{"compound": "NbSn3S5Se3", "space_group": "Cm", "system": "at 2 GPa", "method": "MS1", "DOS within ~0.4 eV of EF [states/eV per atom]": 0.295}
{"compound": "orthorhombic TcUC2", "space_group": "Pnma, no. 62", "method": "PBEsol+SOC", "DOS within ~0.4 eV of EF [states/eV per atom]": 1.151}
{"compound": "rhombohedral Ti3LiO6", "space_group": "R3, no. 146", "system": "neutral point defect Ti_Li, 40-atom cell", "method": "r2SCAN+rVV10", "DOS within ~0.4 eV of EF [states/eV per atom]": 0.407, "spin polarization around the Fermi energy [%]": 9.07, "net spin magnetisation per cell [μB]": 1.22, "largest single-site spin moment (m_max) [μB]": 0.368}
{"compound": "trigonal Ga2Pd2MgCa", "space_group": "P-3m1, no. 164", "system": "point defect Cu_Pd, 1 in 12", "method": "HSE", "DOS within ~0.4 eV of EF [states/eV per atom]": 0.348}
{"compound": "tetragonal Ga11Ti5", "space_group": "P4mm, no. 99", "system": "point defect Mo_Ti (site 1 of 5), 20% Mo", "method": "r2SCAN+D3(BJ)", "DOS within ~0.4 eV of EF [states/eV per atom]": 0.408, "spin polarization around the Fermi energy [%]": 6.64, "net spin magnetisation per cell [μB]": 0.887, "largest single-site spin moment (m_max) [μB]": 0.902}
{"compound": "monoclinic HgAg2Li2Hf", "space_group": "Cm, no. 8", "method": "HSE", "DOS within ~0.4 eV of EF [states/eV per atom]": 0.347}
{"compound": "Au3InSn3", "space_group": "R-3", "method": "GGA-PBEsol", "DOS within ~0.4 eV of EF [states/eV per atom]": 0.421}
{"compound": "trigonal MoNbSi2C4", "space_group": "P3m1, no. 156", "method": "MS-PBEl", "DOS within ~0.4 eV of EF [states/eV per atom]": 0.398}
{"compound": "trigonal Sn6Pd4AuCo", "space_group": "P-3m1, no. 164", "method": "SG4", "DOS within ~0.4 eV of EF [states/eV per atom]": 0.494}
{"compound": "tetragonal ZrScS", "space_group": "P4/nmm, no. 129", "system": "neutral point defect Sc_S, 24-atom cell", "method": "HSE", "DOS within ~0.4 eV of EF [states/eV per atom]": 0.553}
{"compound": "hexagonal Al6Ba5", "space_group": "P-6m2, no. 187", "system": "neutral point defect Al_Ba (14-fold site), 33-atom cell", "method": "r²SCAN", "DOS within ~0.4 eV of EF [states/eV per atom]": 0.652}
{"compound": "orthorhombic Sn6Mn", "space_group": "Cmcm, no. 63", "method": "GGA-PBEsol", "DOS within ~0.4 eV of EF [states/eV per atom]": 0.623, "spin polarization around the Fermi energy [%]": -14.84, "largest single-site spin moment (m_max) [μB]": 3.210}